Simulation summary

According to DFT (r2SCAN), PtPd₃Rb₂O₆ (space group #166) has a mean Bader effective charge Q_B of Rb of 0.87 e, a mean Bader effective charge Q_B of Pd of 0.82 e, a mean Bader effective charge Q_B of Pt of 1.52 e and a mean Bader effective charge Q_B of O of -0.95 e.

At the DFT (r2SCAN) level, Ti4Ni2O (space group Fd-3m) shows a mean Bader effective charge Q_B of Ti of 1.17 e, a mean Bader effective charge Q_B of Ni of -1.61 e and a mean Bader effective charge Q_B of O of -1.48 e.

According to DFT (r2SCAN), GaHf₂ (space group #140) has a mean Bader effective charge Q_B of Hf of 0.77 e and a mean Bader effective charge Q_B of Ga of -1.55 e.

At the r²SCAN+rVV10 level, La₆GeSe₄ (space group #63) shows a mean Bader effective charge Q_B of La of 1.36 e, a mean Bader effective charge Q_B of Ge of -2.07 e and a mean Bader effective charge Q_B of Se of -1.53 e.

At the DFT (r2SCAN) level, V₂CoSe₄ (space group #12) shows a mean Bader effective charge Q_B of Co of 0.80 e, a mean Bader effective charge Q_B of V of 1.37 e and a mean Bader effective charge Q_B of Se of -0.88 e.

At the r²SCAN+rVV10 level, Rb₅AtCl₄ (space group #12) shows a mean Bader effective charge Q_B of Rb of 0.84 e, a mean Bader effective charge Q_B of At of -0.77 e and a mean Bader effective charge Q_B of Cl of -0.86 e.

According to r²SCAN+rVV10, AgFe2GaTe4 (space group I-42m) has a mean Bader effective charge Q_B of Ag of 0.12 e, a mean Bader effective charge Q_B of Fe of 0.73 e, a mean Bader effective charge Q_B of Ga of 0.67 e and a mean Bader effective charge Q_B of Te of -0.56 e.

At the r²SCAN+U level, IrCrF₆ (space group #148) shows a mean Bader effective charge Q_B of Cr of 2.07 e, a mean Bader effective charge Q_B of Ir of 1.83 e and a mean Bader effective charge Q_B of F of -0.65 e.

At the r²SCAN+U+rVV10 level, V₂TlCl₆ (space group #12) shows a mean Bader effective charge Q_B of Tl of 0.80 e, a mean Bader effective charge Q_B of V of 1.63 e and a mean Bader effective charge Q_B of Cl of -0.68 e.

At the DFT (r2SCAN) level, ordered LaPt₂Ge₁.₅Si₀.₅ (space group #115) shows a mean Bader effective charge Q_B of La of 1.65 e, a mean Bader effective charge Q_B of Pt of -1.21 e, a mean Bader effective charge Q_B of Ge of 0.28 e and a mean Bader effective charge Q_B of Si of 0.69 e.

According to DFT (r2SCAN), ordered Ga₀.₂₅Al₀.₇₅ (space group #139) has a mean Bader effective charge Q_B of Ga of -0.83 e and a mean Bader effective charge Q_B of Al of 0.28 e.

At the r²SCAN+rVV10 level, C₅H₉NO₂ (space group #19) shows a mean Bader effective charge Q_B of C of 0.49 e, a mean Bader effective charge Q_B of H of 0.14 e, a mean Bader effective charge Q_B of O of -1.19 e and a mean Bader effective charge Q_B of N of -1.37 e.

According to DFT (r2SCAN), Ga₃PdSc₃Ge₂ (space group #189) has a mean Bader effective charge Q_B of Sc of 1.51 e, a mean Bader effective charge Q_B of Pd of -1.27 e, a mean Bader effective charge Q_B of Ga of -0.10 e and a mean Bader effective charge Q_B of Ge of -1.48 e.

According to DFT (r2SCAN), Rh₃La₄Si (space group #25) has a mean Bader effective charge Q_B of La of 1.29 e, a mean Bader effective charge Q_B of Rh of -1.38 e and a mean Bader effective charge Q_B of Si of -1.03 e.

At the DFT (r2SCAN) level, Ga₈In (space group #139) shows a mean Bader effective charge Q_B of In of 0.21 e and a mean Bader effective charge Q_B of Ga of -0.03 e.

At the DFT (r2SCAN) level, RhZr₂B₆ (space group #55) shows a mean Bader effective charge Q_B of Zr of 1.78 e, a mean Bader effective charge Q_B of Rh of -0.22 e and a mean Bader effective charge Q_B of B of -0.56 e.